In experiments on SiS2 (Ibam), the density is 2020 kg/m³ (298 K). According to r²SCAN+rVV10, SiS2 in P21/c has a shear modulus G of 11.0 GPa, a Young's modulus of elasticity of 27.6 GPa, a negative ratio of transverse to axial strain of 0.26, a density ρ of 2.23 g cm⁻³, a bulk modulus under hydrostatic loading of 16.8 GPa and an A^U of 6.7.

According to r2SCAN meta-GGA, tetragonal AuPt2SrB in P4mm has a shear modulus G of 54 GPa and a Young's modulus of elasticity of 143 GPa.

At the r2SCAN meta-GGA level, hexagonal In3CoLa3Si2 in P-62m shows a shear modulus G of 46.2 GPa, a Young's modulus of elasticity of 114 GPa, a negative ratio of transverse to axial strain of 0.23, a density ρ of 6.74 g cm⁻³, a bulk modulus under hydrostatic loading of 70.6 GPa and an A^U of 0.39.

According to r2SCAN meta-GGA, rhombohedral Ti3Y4GeO14 in R-3m has a shear modulus G of 115 GPa, a Young's modulus of elasticity of 290 GPa, a negative ratio of transverse to axial strain of 0.27, a density ρ of 5.20 g cm⁻³, a bulk modulus under hydrostatic loading of 207 GPa and an A^U of 0.02.

According to r2SCAN meta-GGA, rhombohedral ZnRu3Sc2 in R-3m has a shear modulus G of 50.9 GPa, a Young's modulus of elasticity of 138 GPa, a negative ratio of transverse to axial strain of 0.36, a density ρ of 7.82 g cm⁻³, a bulk modulus under hydrostatic loading of 163 GPa and an A^U of 0.94.

At the r²SCAN+rVV10 level, orthorhombic CuLaCaTe2Se in Cmcm shows a shear modulus G of 22.9 GPa, a Young's modulus of elasticity of 59.4 GPa, a negative ratio of transverse to axial strain of 0.29, a density ρ of 5.74 g cm⁻³, a bulk modulus under hydrostatic loading of 48.0 GPa and an A^U of 0.58.

According to r2SCAN meta-GGA, orthorhombic SnPtMg2 in Cmc21 has a shear modulus G of 30.7 GPa, a Young's modulus of elasticity of 82.0 GPa, a negative ratio of transverse to axial strain of 0.34, a density ρ of 7.52 g cm⁻³, a bulk modulus under hydrostatic loading of 83.2 GPa and an A^U of 0.67.

At the r2SCAN meta-GGA level, orthorhombic In2La5Ge in Pbam shows a shear modulus G of 21.3 GPa, a Young's modulus of elasticity of 54.8 GPa, a negative ratio of transverse to axial strain of 0.29, a density ρ of 6.50 g cm⁻³, a bulk modulus under hydrostatic loading of 40.6 GPa and an A^U of 0.76.